r²SCAN shifted to the HSE06 gap run on Cd2OSe [No. 122] finished: refractive index for 589 nm light polarised normal to the c axis = 2.57, real part of the refractive index for E ∥ c at 589 nm = 2.39
r²SCAN+rVV10 shifted to the HSE06 gap run on K2SmPuTe4 [No. 10] finished: index of refraction at 589 nm almost perpendicular to the ab-plane = 2.46, n (λ = 589 nm, E at 5° to a) = 2.81, b-axis refractive index at 589 nm = 2.95
r²SCAN shifted to the HSE06 gap run on KCu4(PO4)3 [No. 2] finished: RI at 589 nm (56° from the c axis) = 1.73, n (λ = 589 nm, E at 36° to a) = 1.82, refractive index at 589 nm in a direction 31° from the b axis = 1.88
r²SCAN+rVV10 shifted to the HSE06 gap run on (NH4)2Cu3(PO3F)4 [No. 14] finished: refractive index (589 nm, nearly ⊥ bc plane) = 1.59, b-axis refractive index at 589 nm = 1.63, RI at 589 nm (8° from the c axis) = 1.65
r²SCAN shifted to the HSE06 gap run on K3(HF)2(HSO4)(SO4) [No. 5] finished: RI at 589 nm (52° from the c axis) = 1.48, n (λ = 589 nm, E at 32° to a) = 1.50, b-axis refractive index at 589 nm = 1.50
r²SCAN+U shifted to the HSE06 gap run on KFe3(SeO4)2(OH)6 [No. 166] finished: refractive index for 589 nm light polarised normal to the c axis = 1.88, real part of the refractive index for E ∥ c at 589 nm = 1.82
r²SCAN shifted to the HSE06 gap run on K2SnCl2F4 [No. 139] finished: refractive index for 589 nm light polarised normal to the c axis = 1.46, real part of the refractive index for E ∥ c at 589 nm = 1.54
r²SCAN+U shifted to the HSE06 gap run on vistepite (Mn4SnH2Si4B2O18) finished: RI at 589 nm (45° from the c axis) = 1.69, n (λ = 589 nm, E at 3° to a) = 1.70, refractive index at 589 nm in a direction 34° from the b axis = 1.70
r²SCAN+rVV10 shifted to the HSE06 gap run on C8H14O5 [P21] finished: b-axis refractive index at 589 nm = 1.59, index of refraction at 589 nm almost perpendicular to the ab-plane = 1.59, n (λ = 589 nm, E at 8° to a) = 1.60
r²SCAN+U shifted to the HSE06 gap run on BaCo3(P2O7)2 [P21/c] finished: b-axis refractive index at 589 nm = 1.70, n (λ = 589 nm, E at 36° to a) = 1.71, RI at 589 nm (13° from the c axis) = 1.73
r²SCAN+rVV10 shifted to the HSE06 gap run on Rb3Er3PaS8 [No. 166] finished: refractive index for 589 nm light polarised normal to the c axis = 2.29, real part of the refractive index for E ∥ c at 589 nm = 2.07
r²SCAN+rVV10 shifted to the HSE06 gap run on Cs2RbUBr8 [No. 10] finished: b-axis refractive index at 589 nm = 1.33, RI at 589 nm (32° from the c axis) = 1.62, n (λ = 589 nm, E at 50° to a) = 1.90
r²SCAN+rVV10 shifted to the HSE06 gap run on RbKCeCl6 [No. 163] finished: refractive index for 589 nm light polarised normal to the c axis = 1.73, real part of the refractive index for E ∥ c at 589 nm = 1.71
r²SCAN shifted to the HSE06 gap run on Na3BP2 [No. 14] finished: RI at 589 nm (5° from the c axis) = 2.10, b-axis refractive index at 589 nm = 2.52, refractive index (589 nm, nearly ⊥ bc plane) = 2.89
r²SCAN shifted to the HSE06 gap run on Ca2WO5 [No. 5] finished: b-axis refractive index at 589 nm = 1.87, refractive index (589 nm, nearly ⊥ bc plane) = 1.94, RI at 589 nm (8° from the c axis) = 1.99
r²SCAN+rVV10 shifted to the HSE06 gap run on C19H13N3 [No. 2] finished: refractive index at 589 nm in a direction 40° from the b axis = 1.68, n (λ = 589 nm, E at 48° to a) = 1.81, n (λ = 589 nm, E at 44° to a) = 2.58